{"compound": "KOs2O6", "space_group": "Fd-3m", "method": "r2SCAN+rVV10, corrected for spin-orbit coupling", "calculated energy band gap [eV]": 0.0, "experiment": "band gap 0 eV (β-pyrochlore, a metal, no gap)"}
{"compound": "KLiCoCl4", "space_group": "P21/m, monoclinic", "method": "r2SCAN+U+rVV10", "formation energy from the elements [eV per atom]": -1.6}
{"compound": "tantala", "space_group": "C2/m, monoclinic", "method": "r²SCAN", "frequency of the strongest Raman-active phonon [cm-1]": 63, "percent area of the most intense Raman band": 41, "Raman efficiency dS/dΩ of the most intense line [×10⁻⁹ per cm per sr]": 2800, "Raman efficiency (total) [×10⁻⁹ per cm per sr]": 6800, "average high-frequency dielectric constant ε_∞": 4.70, "experiment": "Ta2O5 (phase not stated): electronic permittivity 4.8"}
{"compound": "H-terminated diamond(110) contacted by Ti2Ga3", "method": "r²SCAN", "specific interface energy γ_i [J/m²]": 0.76}